{"formula": "amorphous HfSiO4 covered by W3Hf", "xc": "r²SCAN", "remark": "a learned potential made the glass", "vacuum work function of the separated metal slab [eV]": 3.533, "ideal work of separation with unrelaxed surfaces [J m-2]": 2.499}
{"formula": "crystalline TaC on amorphous Al2O3 with 4.5 O/nm² between them", "xc": "r²SCAN", "remark": "a learned potential made the glass", "vacuum work function of the separated metal slab [eV]": 6.767}
{"formula": "amorphous Al2O3 covered by SbSr", "xc": "r²SCAN", "remark": "a learned potential made the glass", "vacuum work function of the separated metal slab [eV]": 2.419, "ideal work of separation with unrelaxed surfaces [J m-2]": 1.564}
{"formula": "crystalline Au3Cu on amorphous ZrO2 with 4.5 O/nm² between them", "xc": "r²SCAN", "remark": "a learned potential made the glass", "vacuum work function of the separated metal slab [eV]": 6.021, "ideal work of separation with unrelaxed surfaces [J m-2]": 2.438}
{"formula": "amorphous HfO2 covered by TaY", "xc": "r²SCAN", "remark": "a learned potential made the glass", "vacuum work function of the separated metal slab [eV]": 3.03, "ideal work of separation with unrelaxed surfaces [J m-2]": 3.42}
{"formula": "amorphous Al2O3 covered by crystalline Nb3Ti", "xc": "r²SCAN", "remark": "a learned potential made the glass", "vacuum work function of the separated metal slab [eV]": 4.408, "ideal work of separation with unrelaxed surfaces [J m-2]": 3.541}
{"formula": "amorphous Al2O3 covered by crystalline V3Ta, with 7 interfacial O atoms per nm²", "xc": "r²SCAN", "remark": "a learned potential made the glass", "vacuum work function of the separated metal slab [eV]": 5.007, "ideal work of separation with unrelaxed surfaces [J m-2]": 3.047}
{"formula": "crystalline Ti3HfC4 on amorphous HfSiO4 with 7 O/nm² between them", "xc": "r²SCAN", "remark": "a learned potential made the glass", "vacuum work function of the separated metal slab [eV]": 4.889}